TcH$_{3}$C$_{2}$O$_{2}$Cl$_{2}$ (P$\bar{1}$, triclinic) by r2SCAN+rVV10 shifted to the HSE06 gap => refractive index in the long-wavelength limit 2.05, ε$_{∞}$ 4.20, index of refraction n for 589 nm light 2.16, double refraction at long wavelengths 0.436, birefringence at 589 nm 0.559, ν$_{d}$ 10